First-principles data

C28H14Cl2N4 [#2] | r2SCAN+rVV10 | average Bader charge of C 0.16 e | average Bader charge of H 0.09 e | average Bader charge of N -1.33 e | average Bader charge of Cl -0.19 e
TiNbMoCo [F-43m] | DFT (r2SCAN) | average Bader charge of Ti 1.25 e | average Bader charge of Nb 0.67 e | average Bader charge of Mo -0.96 e | average Bader charge of Co -0.96 e
Rb2Pr2USe6 [C2/m] | r2SCAN+rVV10 | average Bader charge of Rb 0.81 e | average Bader charge of Pr 1.89 e | average Bader charge of U 2.01 e | average Bader charge of Se -1.23 e
V4Nb2C3P3 [#15] | DFT (r2SCAN) | average Bader charge of Nb 1.60 e | average Bader charge of V 1.38 e | average Bader charge of C -1.77 e | average Bader charge of P -1.13 e
Au2PdF8 [#12] | r2SCAN+rVV10 | average Bader charge of Pd 1.77 e | average Bader charge of Au 1.34 e | average Bader charge of F -0.56 e
Zn16RhSc2 [#160] | DFT (r2SCAN) | average Bader charge of Sc 1.55 e | average Bader charge of Rh -0.86 e | average Bader charge of Zn -0.14 e
ThGe2 [#65] | DFT (r2SCAN) | average Bader charge of Th 1.70 e | average Bader charge of Ge -0.85 e
ScPd7Sb2 [I4/mmm] | DFT (r2SCAN) | average Bader charge of Sc 1.67 e | average Bader charge of Pd -0.40 e | average Bader charge of Sb 0.57 e
MoSeBr3 [#13] | r2SCAN+U+rVV10 | average Bader charge of Mo 1.48 e | average Bader charge of Se -0.06 e | average Bader charge of Br -0.48 e
SnAl4S7 [#7] | DFT (r2SCAN) | average Bader charge of Al 2.34 e | average Bader charge of Sn 1.09 e | average Bader charge of S -1.50 e
Sn4Ag4Ba3 [#71] | DFT (r2SCAN) | average Bader charge of Ba 1.30 e | average Bader charge of Ag -0.51 e | average Bader charge of Sn -0.46 e
Li20Si3P3S23Cl [#6] | DFT (r2SCAN) | average Bader charge of Li 0.90 e | average Bader charge of Si 2.70 e | average Bader charge of P 1.55 e | average Bader charge of S -1.30 e | average Bader charge of Cl -0.86 e
GaCuPd14 [#38] | DFT (r2SCAN) | average Bader charge of Pd -0.07 e | average Bader charge of Cu 0.27 e | average Bader charge of Ga 0.69 e
BaAuInSn2 [I4mm] | DFT (r2SCAN) | average Bader charge of Ba 1.30 e | average Bader charge of Au -1.06 e | average Bader charge of In -0.05 e | average Bader charge of Sn -0.09 e
EuNiIO6 [P312] | DFT (r2SCAN) | average Bader charge of Eu 2.15 e | average Bader charge of Ni 1.37 e | average Bader charge of I 3.63 e | average Bader charge of O -1.19 e
ZnAgLiF4 [#74] | DFT (r2SCAN) | average Bader charge of Li 0.92 e | average Bader charge of Ag 0.74 e | average Bader charge of Zn 1.50 e | average Bader charge of F -0.79 e
BaSr2Al6 [P6/mmm] | DFT (r2SCAN) | average Bader charge of Ba 1.19 e | average Bader charge of Sr 1.38 e | average Bader charge of Al -0.66 e
ZnLaSbO [#129] | DFT (r2SCAN) | average Bader charge of La 2.00 e | average Bader charge of Zn 0.36 e | average Bader charge of Sb -1.00 e | average Bader charge of O -1.36 e
Au2La3Si3 [#63] | DFT (r2SCAN) | average Bader charge of La 1.54 e | average Bader charge of Au -1.32 e | average Bader charge of Si -0.66 e
V2O3F [#38] | r2SCAN+U | average Bader charge of V 2.12 e | average Bader charge of O -1.15 e | average Bader charge of F -0.77 e
Pt5PdCr2 [#55] | DFT (r2SCAN) | average Bader charge of Cr 1.17 e | average Bader charge of Pd -0.15 e | average Bader charge of Pt -0.44 e
CaNi2O4 [C2/c] | r2SCAN+U | average Bader charge of Ca 1.58 e | average Bader charge of Ni 1.43 e | average Bader charge of O -1.11 e
Bi2Ca3Sb [#193] | r2SCAN+rVV10 | average Bader charge of Ca 1.40 e | average Bader charge of Bi -1.38 e | average Bader charge of Sb -1.46 e
SnAuAsTe3 [#11] | r2SCAN+rVV10 | average Bader charge of Au -0.29 e | average Bader charge of Sn 0.71 e | average Bader charge of As 0.20 e | average Bader charge of Te -0.21 e
AlFeCe3S7 [#173] | DFT (r2SCAN) | average Bader charge of Ce 1.92 e | average Bader charge of Fe 1.06 e | average Bader charge of Al 2.35 e | average Bader charge of S -1.31 e
NbZr3Y3N8 [#166] | DFT (r2SCAN) | average Bader charge of Y 1.90 e | average Bader charge of Zr 2.21 e | average Bader charge of Nb 2.34 e | average Bader charge of N -1.84 e
Al2ZnAu2Y [#164] | DFT (r2SCAN) | average Bader charge of Y 1.78 e | average Bader charge of Au -2.53 e | average Bader charge of Zn 0.14 e | average Bader charge of Al 1.57 e
MgLa2O2Se2 [#115] | DFT (r2SCAN) | average Bader charge of La 2.05 e | average Bader charge of Mg 1.64 e | average Bader charge of O -1.34 e | average Bader charge of Se -1.53 e
Ca3BN3 [#176] | DFT (r2SCAN) | average Bader charge of Ca 1.43 e | average Bader charge of B 2.08 e | average Bader charge of N -2.12 e
Ce4O4Se3 [#38] | DFT (r2SCAN) | average Bader charge of Ce 2.03 e | average Bader charge of O -1.34 e | average Bader charge of Se -0.91 e
WSiO5 [#15] | DFT (r2SCAN) | average Bader charge of W 3.28 e | average Bader charge of Si 3.34 e | average Bader charge of O -1.32 e
PaBi3Tl3S8 [#166] | r2SCAN+rVV10 | average Bader charge of Tl 0.62 e | average Bader charge of Bi 1.36 e | average Bader charge of Pa 2.22 e | average Bader charge of S -1.02 e